compound, symmetry, functional, result
monoclinic iron monogermanide, -, r2SCAN, "electrons per atom (filled shells, Fe 3d) 6.8; band centre from the Fermi level (filled shells, Fe 3d) -2.87 eV; electrons per atom (filled shells, Ge 4s) 1.5; band centre from the Fermi level (filled shells, Ge 4s) -9.31 eV; electrons per atom (filled shells, Ge 4p) 2.9; band centre from the Fermi level (filled shells, Ge 4p) -4.15 eV"
hexagonal palladium tin sulfide Pd6Sn2S, "P-62m, hexagonal", r2SCAN, "electrons per atom (filled shells, Pd 4d) 9.3; band centre from the Fermi level (filled shells, Pd 4d) -3.18 eV; electrons per atom (filled shells, Sn 5s) 1.3; band centre from the Fermi level (filled shells, Sn 5s) -8.41 eV; electrons per atom (filled shells, Sn 5p) 2.6; band centre from the Fermi level (filled shells, Sn 5p) -4.23 eV"
rhombohedral barium lanthanum niobium oxide Ba2LaNbO6, "R-3, rhombohedral", r2SCAN, "electrons per atom (filled shells, Ba 5p) 5.9; band centre from the valence band top (filled shells, Ba 5p) -10.71 eV; electrons per atom (filled shells, La 5d) 1.3; band centre from the valence band top (filled shells, La 5d) -2.13 eV; electrons per atom (filled shells, La 4f) 0.3; band centre from the valence band top (filled shells, La 4f) -1.08 eV"
tetragonal niobium gallium antimonide Nb4GaSb2, "I4/mcm, tetragonal", r2SCAN, "electrons per atom (filled shells, Nb 4d) 4.4; band centre from the Fermi level (filled shells, Nb 4d) -2.22 eV; electrons per atom (filled shells, Ga 4s) 0.9; band centre from the Fermi level (filled shells, Ga 4s) -7.66 eV; electrons per atom (filled shells, Ga 4p) 2.2; band centre from the Fermi level (filled shells, Ga 4p) -3.56 eV"
ZrNbO4F, P2221, r2SCAN, "electrons per atom (filled shells, Zr 4d) 1.6; band centre from the valence band top (filled shells, Zr 4d) -3.80 eV; electrons per atom (filled shells, Nb 4d) 2.5; band centre from the valence band top (filled shells, Nb 4d) -3.49 eV; electrons per atom (filled shells, O 2p) 4.8; band centre from the valence band top (filled shells, O 2p) -2.26 eV"
rhombohedral lanthanum rhenium chloride La7ReCl12, "R-3, rhombohedral", r2SCAN+rVV10, "electrons per atom (filled shells, Cl 3p) 5.4; band centre from the valence band top (filled shells, Cl 3p) -5.72 eV"
RhZn2In, I-4m2, r2SCAN, "electrons per atom (filled shells, In 5p) 3.0; band centre from the Fermi level (filled shells, In 5p) -3.94 eV"
triclinic C15H14Cl2N2O2, "P-1, triclinic", r2SCAN+rVV10, "electrons per atom (filled shells, N 2p) 3.7; band centre from the valence band top (filled shells, N 2p) -4.70 eV; electrons per atom (filled shells, Cl 3p) 5.1; band centre from the valence band top (filled shells, Cl 3p) -3.48 eV"
tetragonal Ba8 I1 Sb5, "I-4, tetragonal", r2SCAN+rVV10, "electrons per atom (filled shells, Ba 5p) 6.0; band centre from the valence band top (filled shells, Ba 5p) -13.51 eV; electrons per atom (filled shells, Sb 5s) 1.8; band centre from the valence band top (filled shells, Sb 5s) -7.70 eV; electrons per atom (filled shells, Sb 5p) 5.0; band centre from the valence band top (filled shells, Sb 5p) -0.90 eV"
ErAl3(BO3)4, R32, r2SCAN, "electrons per atom (filled shells, O 2p) 5.0; band centre from the valence band top (filled shells, O 2p) -2.96 eV"
tetragonal Hf-Zr-Ni compound Hf2ZrNi9, "P4/mmm, tetragonal", r2SCAN, "electrons per atom (filled shells, Hf 5d) 3.2; band centre from the Fermi level (filled shells, Hf 5d) -4.08 eV; electrons per atom (filled shells, Zr 4d) 3.2; band centre from the Fermi level (filled shells, Zr 4d) -4.01 eV; electrons per atom (filled shells, Ni 3d) 8.8; band centre from the Fermi level (filled shells, Ni 3d) -2.89 eV"
trigonal ordered Rb0.5K2.5Bi, "P3m1, trigonal", r2SCAN+rVV10, "electrons per atom (filled shells, Rb 4p) 6.0; band centre from the valence band top (filled shells, Rb 4p) -12.15 eV; electrons per atom (filled shells, K 3p) 6.0; band centre from the valence band top (filled shells, K 3p) -14.87 eV; electrons per atom (filled shells, Bi 6s) 1.8; band centre from the valence band top (filled shells, Bi 6s) -8.97 eV"
tetragonal Ti-V-Al compound TiVAl6, "P4/mmm, tetragonal", r2SCAN, "electrons per atom (filled shells, Ti 3d) 3.2; band centre from the Fermi level (filled shells, Ti 3d) -2.01 eV; electrons per atom (filled shells, V 3d) 4.2; band centre from the Fermi level (filled shells, V 3d) -1.64 eV; electrons per atom (filled shells, Al 3p) 2.2; band centre from the Fermi level (filled shells, Al 3p) -4.20 eV"
orthorhombic Sc-Co-Sn compound Sc2CoSn2, "Ibam, orthorhombic", r2SCAN, "electrons per atom (filled shells, Sn 5p) 3.1; band centre from the Fermi level (filled shells, Sn 5p) -2.56 eV"
orthorhombic Cs1 F5 O1 Ti1 Zn1, "Imma, orthorhombic", r2SCAN, "electrons per atom (filled shells, Cs 5p) 6.0; band centre from the valence band top (filled shells, Cs 5p) -5.86 eV; electrons per atom (filled shells, Zn 3d) 10; band centre from the valence band top (filled shells, Zn 3d) -3.20 eV; electrons per atom (filled shells, Ti 3d) 1.8; band centre from the valence band top (filled shells, Ti 3d) -3.16 eV"
orthorhombic Ge2 La5 Se2, "Cmce, orthorhombic", r2SCAN+rVV10, "electrons per atom (filled shells, Ge 4p) 2.8; band centre from the Fermi level (filled shells, Ge 4p) -1.97 eV; electrons per atom (filled shells, Se 4p) 4.4; band centre from the Fermi level (filled shells, Se 4p) -4.33 eV"